Simulation summary

According to DFT (PBEsol), Ag2VPO6 (C2/m, monoclinic) (under biaxial strain of +2% in the (010) plane, other dimensions fixed) has an ε∞ (isotropic average) of 5.123 and a static refractive index n(0) averaged over directions of 2.264.

According to DFT (r2SCAN), Sc2SnC (R-3m, rhombohedral) has a theoretical VBM–CBM gap of 0.0 eV.

At the DFT (r2SCAN) level, ScNi5 (P6/mmm, hexagonal) shows a Vzz at the Sc nucleus of 3.95 ×10²¹ V/m², an asymmetry parameter η of the Sc EFG tensor of 0.00, a Sc quadrupolar coupling constant CQ (absolute value) of 21.0 MHz and a highest ν_NQR(Sc) of 4.50 MHz.

According to DFT (r2SCAN), Mn3P4 (C2/m) has a C46 of 27.1 GPa.

At the hybrid DFT (HSE06) level, Al2SSe2 (Cm, monoclinic) (in the unit cell of Ga2SSe2) shows a theoretical VBM–CBM gap of 2.3 eV.

According to DFT (r2SCAN), SrCuF6 (R-3m) has a net magnetic moment μ of 0.1 μB/atom.

At the DFT (r2SCAN) level, CoIr3 (Pmmm, orthorhombic) shows a Vzz at the Co nucleus of 2.12 ×10²¹ V/m², a Co quadrupolar coupling constant CQ (absolute value) of 21.6 MHz and a highest ν_NQR(Co) of 4.60 MHz.

According to DFT (r2SCAN), K3ScSi2O7 (P63/mmc) (at 300 K) has a lattice thermal conductivity (κl) along [100] of 2.4 W m-1 K-1 and a κ_lat (b axis) of 2.4 W m-1 K-1.

At the DFT (r2SCAN) level, ScHf2N3 (P-3m1) shows a net magnetic moment μ of 0.0 μB/atom.

At the r²SCAN shifted to the HSE06 gap level, PbCrTcO6 (P312) shows a static index of refraction (electronic only) of 3.74, an ε∞ of 14.0, a RI at 589 nm of 2.19, a static electronic birefringence of 0.588, a birefringence Δn at 589 nm of 1.834 and a direct-transition absorption onset at α = 1 × 10⁴ cm⁻¹ of 0.80 eV.

At the hybrid DFT (HSE06) level, Rb3Ce(BO3)2 (P-3m1, trigonal) shows a largest magnitude of the magnetisation integrated over one Ce-centred atomic sphere of 0.94 μ_B.

At the DFT (r2SCAN) level, an YGa3N4(10-1) slab (Cm, monoclinic) shows a surface energy σ of 1.3 J/m².

At the r²SCAN+U level, InCrAsO6 (P42nm) shows a Curie temperature of 44 K, a magnetic transition temperature (MFA) of 56 K, an asymptotic Curie temperature of 56 K, a magnon bandwidth of 22 meV, a spin stiffness D of 61 meV Å² and an exchange constant A of 0.52 pJ/m.

According to r²SCAN+rVV10, GeSF2 (Pnna, orthorhombic) has a Vzz at the Ge nucleus of 3.47 ×10²¹ V/m², an asymmetry parameter η of the Ge EFG tensor of 0.80, a Ge quadrupolar coupling constant CQ (absolute value) of 16.5 MHz, a highest ν_NQR(Ge) of 2.60 MHz, a Vzz at the S nucleus of -21.0 ×10²¹ V/m² and an asymmetry parameter η of the S EFG tensor of 0.37.

According to optB86b-vdW, V3C (Cmcm, orthorhombic) (remark: doubtful: it includes the strain energy of another functional's geometry) has an E_form of -0.4 eV/atom.

According to DFT (r2SCAN), AmZr2F12 (C2/m) has a width of the fully spin-polarized energy window below the VBM of 0.83 eV and an energy separation between the spin-up and spin-down conduction band minima of 1.86 eV.

According to DFT (PBEsol), WIr (Cmmm, orthorhombic) has a density of states N(E) averaged over approximately EF ± 0.2 eV of 0.707 states/eV per atom, a mean Fermi velocity ⟨vF⟩ of 4.354 10⁵ m/s, an orientationally averaged unscreened plasma frequency of 5.527 eV and a product of resistivity and electron mean free path, averaged over directions of 8.612 10⁻¹⁶ Ω m².

At the hybrid DFT (HSE06) level, Ca3TeO6 (P2_1/c, monoclinic) shows a BTE-calculated κ_latt in the direction of easiest heat flow at 300 K (DFT-HSE06) of 3.12 W m-1 K-1.

According to DFT (r2SCAN), chalcopyrite-type NaPN2 has a theoretical VBM–CBM gap of 5.3 eV.

According to HSE06+BSE, LiNbO3-type ZnTiO3 (sheared by +1.5% between the [0001] and [1-100] axes) has an Eb^exc of the direct-exciton ground state of 0.443 eV and a refractive index at 589 nm including excitonic effects of 2.438.

At the r²SCAN+rVV10 level, Ca3PuTe4 (P4/mmm, tetragonal) shows a theoretical Eg^SOC of 0.00 eV.

At the r²SCAN+rVV10 shifted to the HSE06 gap level, LiSr2PuSe4 (P2/m, monoclinic) shows a static index of refraction (electronic only) of 2.31, an ε∞ of 5.35, a RI at 589 nm of 2.52, a static electronic birefringence of 0.104, a birefringence Δn at 589 nm of 0.270 and a direct-transition absorption onset at α = 1 × 10⁴ cm⁻¹ of 2.18 eV.

According to hybrid DFT (HSE06), Ni5Pt7 (Pmm2, orthorhombic) has a theoretical VBM–CBM gap of 0.0 eV.

According to r²SCAN with HSE06's shift, amorphous Si59B27Li8P6 oxide (remark: a learned potential made the glass) has a theoretical Tauc gap of 7.918 eV and a refractive index at a wavelength of 633 nm of 1.482.